First-principles data

Q: What does PET-MAD-S 1.6 (machine-learned potential) give for Zn$_2$GeS$_4$ (I-42m)?
A: The unit cell volume is 297.8 Å³, the number of atoms in the cell is 14 and the volume per atom is 21.27 Å³.

Task: estimate the GGA-PBEsol result for TiRuSi (Pnma).
Answer: volume of the conventional unit cell 170.0 Å³ and number of atoms in the cell 12

Q: What does r²SCAN give for CdSnAs$_2$ (P-4m2)?
A: The unit-cell volume is 113.4 Å³ and the number of formula units Z is 1.

Q: What does r²SCAN give for TaV$_3$B$_4$ (P-1)?
A: The unit-cell volume is 154.0 Å³ and the number of atoms in the cell is 16.

Task: estimate the r2SCAN+rVV10 result for Ni2MnSe3 (P21/m).
Answer: volume of the unit cell 226.4 Å³, number of atoms in the cell 12 and volume per atom 18.87 Å³

Q: What does PBE+U give for KNiZr2F11 (P-1)?
A: The cell volume V is 225.8 Å³ and the number of formula units Z is 1.

Q: What does LDA give for In$_2$TaNbO$_8$ (I-4m2)?
A: The unit-cell volume (24 atoms) is 286.8 Å³.

Task: estimate the AFQMC result for strontiofluorite (SrF$_2$).
Answer: unit cell volume 194.0 Å³, number of formula units Z 4 and volume per atom 16.17 Å³

Task: estimate the GGA-PBEsol result for L10 FeNi (P4/mmm).
Answer: unit cell volume 21.67 Å³ and number of formula units Z 1

Q: What does r2SCAN+U give for rutile MnF2 (P42/mnm)?
A: The cell volume V (6 atoms) is 79.26 Å³.

Q: What does PET-OMat-S (machine-learned potential) give for NaCaNi$_4$In$_4$ (P-1)?
A: The conventional cell volume (10 atoms) is 204.1 Å³ and the volume per atom is 20.41 Å³.

Task: estimate the rev-vdW-DF2 result for AuAlS$_2$ (Ibam).
Answer: unit cell volume (Z = 4) 342.1 Å³ and volume per atom 21.38 Å³

Task: estimate the LDA result for L12 YIn$_3$.
Answer: conventional cell volume (Z = 1) 91.64 Å³

Task: estimate the PBE+D3(BJ) result for Ta$_2$ReMoS$_8$ (Pmm2).
Answer: cell volume V 213.5 Å³ and number of formula units Z 1

Q: What does r²SCAN give for Cs$_2$Ni(PO$_4$)(OH) (Cc)?
A: The volume of the unit cell (40 atoms) is 700.4 Å³.

Task: estimate the PET-OMat-S (machine-learned potential) result for GaAlNP (P3m1).
Answer: conventional cell volume (Z = 1) 63.72 Å³ and volume per atom 15.93 Å³

Task: estimate the r²SCAN result for Mo2O3 (P4/mbm).
Answer: unit cell volume (20 atoms) 267.6 Å³ and volume per atom 13.38 Å³

Task: estimate the r²SCAN result for RbNaV$_2$O$_6$ (C2/c).
Answer: cell volume 623.6 Å³ and number of atoms in the cell 40

Task: estimate the GGA-PBEsol result for MgAg$_2$SnSe$_4$ (I-42m).
Answer: unit-cell volume (Z = 2) 428.0 Å³

Q: What does r²SCAN give for Pd$_3$AgAu$_5$ (P31m)?
A: The cell volume V (9 atoms) is 149.4 Å³.

Task: estimate the PET-OMat-S (machine-learned potential) result for CuIn$_2$PSe$_2$ (I-4m2).
Answer: unit cell volume 308.3 Å³, number of formula units Z 2 and volume per atom 25.70 Å³

Task: estimate the r2SCAN+rVV10 result for CdAl$_2$SnAs$_4$ (I-42m).
Answer: unit cell volume (Z = 2) 401.9 Å³

Q: What does r2SCAN+U give for Ni$_2$Mo$_3$O$_8$ (P6$_3$mc)?
A: The cell volume is 283.9 Å³ and the number of formula units Z is 2.

Q: What does r2SCAN+rVV10 give for Cd5Al2Te8 (I-4m2)?
A: The unit cell volume (30 atoms) is 998.4 Å³.

Q: What does r²SCAN give for Li$_2$BaCdBi$_2$ (Amm2)?
A: The unit cell volume (12 atoms) is 363.7 Å³.

Task: estimate the GGA-PBEsol result for MgZn$_3$STe$_3$ (R3m).
Answer: unit cell volume (hexagonal axes, 24 atoms) 644.6 Å³ and volume per atom 26.86 Å³

Q: What does r²SCAN give for Pt$_8$Cu$_5$Al$_2$ (I-4)?
A: The unit cell volume is 416.7 Å³, the number of formula units Z is 2 and the volume per atom is 13.89 Å³.

Q: What does MACE-MPA-0 (machine-learned potential) give for LuTaO$_4$ (P2/c)?
A: The unit cell volume is 151.5 Å³ and the number of formula units Z is 2.

Task: estimate the GGA-PBEsol result for Ba$_2$LaTaSe$_6$ (R-3).
Answer: unit-cell volume (hexagonal axes) 892.5 Å³ and number of atoms in the cell 30

Q: What does GGA-PBEsol give for Rb2SrWO5 (Cmcm)?
A: The cell volume (36 atoms) is 635.0 Å³ and the volume per atom is 17.64 Å³.

Q: What does r²SCAN give for AgSr2O3 (Immm)?
A: The unit-cell volume is 187.9 Å³ and the number of atoms in the cell is 12.

Q: What does rev-vdW-DF2 give for MoReTe$_4$ (P-6m2)?
A: The cell volume V (Z = 1) is 153.0 Å³ and the volume per atom is 25.50 Å³.